{"compound": "MnFe₃Al₂", "space_group": "C2/m", "method": "r²SCAN", "volume of the unit cell (12 atoms) [Å³]": 152.2}
{"compound": "LaYZn4Ga4", "space_group": "Cmmm", "method": "SOGGA11", "cell volume V (Z = 2) [Å³]": 402.8}
{"compound": "GaAlNSb", "space_group": "R3m", "method": "LDA", "cell volume (hexagonal axes) [Å³]": 213.4, "number of formula units Z": 3}
{"compound": "B2 CoGa", "method": "OFR2", "volume of the unit cell (Z = 1) [Å³]": 22.70}